Task: estimate the r2SCAN+U result for Tl2NpBr2Cl4 (space group C2/m).
Answer: net moment 3.00 μB/formula unit

Task: estimate the r2SCAN+U result for Ni1 O3 Pd1 (space group R-3).
Answer: net moment 0.00 μB/formula unit

Task: estimate the PBEsol result for LiHoMgWN4 (space group Pc) (remark: 4f moments left out).
Answer: net moment 0.00 μB/formula unit

Task: estimate the HSEsol result for Br4 Hf1 (space group P2/c).
Answer: net moment 0.00 μB/formula unit

Task: estimate the r²SCAN result for Pt1 Sc1 Tm1 (space group Pnma) (remark: 4f moments left out).
Answer: net moment 0.00 μB/formula unit

Task: estimate the r2SCAN+U result for O8 Pu1 Rb3 V2 (space group P-3m1).
Answer: net moment 5.00 μB/formula unit

Task: estimate the r2SCAN+rVV10 result for Ge1 Sb1 Se1 (space group C2/m).
Answer: net moment 0.00 μB/formula unit

Q: What does PBEsol give for K2 P1 Pt8 (space group Amm2)?
A: The net moment is 0.00 μB/formula unit.

Q: What does r²SCAN give for Be1 Hf1 Ni1 (space group P-62m)?
A: The net moment is 0.00 μB/formula unit.

Q: What does PBE give for B2 Mg2 Pt5 V1 (space group P4/mbm)?
A: The net moment is 0.00 μB/formula unit.

Task: estimate the r2SCAN+U+rVV10 result for Br4 Cs1 Ni1 (space group C2/m).
Answer: net moment 0.00 μB/formula unit

Q: What does r²SCAN give for C5 Mo1 Zr4 (space group R-3m)?
A: The net moment is 0.00 μB/formula unit.

Q: What does r2SCAN+rVV10 give for P2 Rb2 S6 (space group Immm)?
A: The net moment is 0.00 μB/formula unit.

Task: estimate the r²SCAN result for O2 Sr3 (space group P4/nmm) (remark: the magnetic order is undecided).
Answer: net moment 0.12 μB/formula unit

Q: What does r²SCAN give for Al3 Fe2 Ir1 (space group P4/mmm) (remark: other calculations of this phase find no net moment)?
A: The net moment is 1.28 μB/formula unit.

Task: estimate the PBEsol result for Ag1 Cr1 S4 Sn1 (space group P2/m) (remark: another spin order may be lower).
Answer: net moment 2.9 μB/formula unit

Task: estimate the AM05 result for Hf3 S8 V1 (space group R-3m) (remark: another spin order may be lower).
Answer: net moment 1.00 μB/formula unit

Task: estimate the SCAN result for Fe1 Li1 S2 (space group P-3m1) (remark: another spin order may be lower).
Answer: net moment 1.00 μB/formula unit

Task: estimate the r²SCAN result for Ni2 O4 Ti1 (space group Cmmm).
Answer: net moment 0.00 μB/formula unit

Task: estimate the r²SCAN result for CaGeN2 (space group I-42d).
Answer: net moment 0.00 μB/formula unit

Q: What does r²SCAN give for Gd4 Ni1 Te2 (space group Pnma)?
A: The net moment is 31.09 μB/formula unit.

Q: What does r²SCAN give for brownmillerite-type Ca2MnAlO5 (remark: the magnetic order is undecided)?
A: The net moment is 4.00 μB/formula unit.

Q: What does OFR2 give for Cu1 Fe1 (space group P4/mmm)?
A: The net moment is 2.73 μB/formula unit.

Q: What does rev-vdW-DF2 give for PdTeCl2 (space group P-1)?
A: The net moment is 0.00 μB/formula unit.

Task: estimate the r²SCAN result for F1 K1 (space group Fm-3m).
Answer: net moment 0.00 μB/formula unit

Task: estimate the r2SCAN-L result for spinel Co3S4 (remark: in its own antiferromagnetic order).
Answer: net moment 0.00 μB/formula unit

Q: What does r2SCAN+rVV10 give for pyrite-type MnTe2 (space group Pa-3)?
A: The net moment is 0.00 μB/formula unit.

Q: What does TPSS give for F6 Hf1 V1 (space group Fm-3m) (remark: other calculations of this phase find no net moment)?
A: The net moment is 3.00 μB/formula unit.

Q: What does HSE06+D3 give for NaOH·H2O (space group P2_1)?
A: The net moment is 0.00 μB/formula unit.

Q: What does r²SCAN give for Ag1 Cd1 N3 O6 (space group R3)?
A: The net moment is 0.00 μB/formula unit.

Q: What does PBEsol give for KRbCrF6 (space group F-43m) (remark: another spin order may be lower)?
A: The net moment is 2.00 μB/formula unit.

Q: What does PBEsol give for P1 Pb1 Pt3 (space group P4mm)?
A: The net moment is 0.00 μB/formula unit.